{"formula": "ordered SnSe0.75S1.25", "sg": "Cm", "case": "freestanding sheet, 1-layer slab", "xc": "MACE-MPA-0+D3(BJ) (machine-learned potential)", "cleavage energy Ecl [J/m²]": 0.36}
{"formula": "Cd2AsPSe6", "sg": "R3", "case": "sheet, 4 layers", "xc": "rVV10", "cleavage energy Ecl [J/m²]": 0.37}
{"formula": "SnTiS4", "sg": "C2/m", "case": "freestanding sheet, 2 layers thick", "xc": "PBE+D3(BJ)", "cleavage energy Ecl [J/m²]": 0.42}
{"formula": "BiSbTe3", "sg": "P2/m", "case": "freestanding sheet, 1-layer slab", "xc": "SevenNet-0+D3(BJ) (machine-learned potential)", "cleavage energy Ecl [J/m²]": 0.43}
{"formula": "ordered GaTe0.5Se0.5", "sg": "R3m", "case": "freestanding sheet, 1-layer slab", "xc": "PBEsol+D3", "cleavage energy Ecl [J/m²]": 0.33}
{"formula": "WAsBr", "sg": "Pm", "case": "freestanding sheet, 1-layer slab", "xc": "PBE+D3(BJ)", "cleavage energy Ecl [J/m²]": 0.83}
{"formula": "TaS2", "sg": "R-3m", "case": "sheet, 5 layers", "xc": "PBE+D3(BJ)", "cleavage energy Ecl [J/m²]": 0.60}
{"formula": "BiSbSe3", "sg": "R3m", "case": "freestanding sheet, 3 layers thick", "xc": "PBE+D3(BJ)", "cleavage energy Ecl [J/m²]": 0.42}
{"formula": "LaOI", "sg": "P4/nmm", "case": "sheet, 2 layers", "xc": "r2SCAN+D3(BJ)", "cleavage energy Ecl [J/m²]": 0.27}
{"formula": "ordered Hf0.5Zr0.5S1.5Te0.5", "sg": "Cm", "case": "freestanding sheet, 1-layer slab", "xc": "r2SCAN+D3(BJ)", "cleavage energy Ecl [J/m²]": 0.30}
{"formula": "tellurantimony (diantimony tritelluride)", "case": "freestanding sheet, 2 layers thick", "xc": "PET-OMat-S+D3(BJ) (machine-learned potential)", "cleavage energy Ecl [J/m²]": 0.39}
{"formula": "GaIn5Te2Se4", "sg": "Cm", "case": "freestanding sheet, 1-layer slab", "xc": "PBE+D3(BJ)", "cleavage energy Ecl [J/m²]": 0.31}
{"formula": "beta-GaS", "sg": "P63/mmc", "case": "sheet, 2 layers", "xc": "PBE+D3(BJ)", "cleavage energy Ecl [J/m²]": 0.30}
{"formula": "CdI2-type magnesium dibromide", "case": "freestanding sheet, 1-layer slab", "xc": "PBE+D3(BJ)", "cleavage energy Ecl [J/m²]": 0.21}
{"formula": "VS2", "sg": "P63/mmc", "case": "sheet, 4 layers", "xc": "PBE+D3(BJ)", "cleavage energy Ecl [J/m²]": 0.59}
{"formula": "Pb3SnO4", "sg": "I4mm", "case": "freestanding sheet, 3 layers thick", "xc": "r2SCAN+rVV10", "cleavage energy Ecl [J/m²]": 0.52}
{"formula": "orthorhombic stannous selenide", "sg": "Pnma", "case": "freestanding sheet, 2 layers thick", "xc": "rVV10", "cleavage energy Ecl [J/m²]": 0.53}
{"formula": "ordered W0.5Mo0.5S1.25Se0.75", "sg": "Cm", "case": "freestanding sheet, 2 layers thick", "xc": "rev-vdW-DF2", "cleavage energy Ecl [J/m²]": 0.40}
{"formula": "24H-CdI2", "sg": "P3m1", "case": "sheet, 3 layers", "xc": "r2SCAN+D3(BJ)", "cleavage energy Ecl [J/m²]": 0.19}
{"formula": "dibismuth tritelluride", "sg": "R-3m", "case": "freestanding sheet, 1-layer slab", "xc": "LDA", "cleavage energy Ecl [J/m²]": 0.30}
{"formula": "zirconium(IV) telluride", "sg": "P-3m1", "case": "freestanding sheet, 2 layers thick", "xc": "LDA", "cleavage energy Ecl [J/m²]": 0.31}
{"formula": "MoSTe", "sg": "P63mc", "case": "freestanding sheet, 2 layers thick", "xc": "PET-OMat-S+D3(BJ) (machine-learned potential)", "cleavage energy Ecl [J/m²]": 0.66}
{"formula": "ordered In0.5Ga0.5S", "sg": "R3m", "case": "freestanding sheet, 3 layers thick", "xc": "PBE+D3(BJ)", "cleavage energy Ecl [J/m²]": 0.31}
{"formula": "ordered AlSe0.5S0.5", "sg": "P-3m1", "case": "freestanding sheet, 1-layer slab", "xc": "PET-OMAD-S+D3(BJ) (machine-learned potential)", "cleavage energy Ecl [J/m²]": 0.43}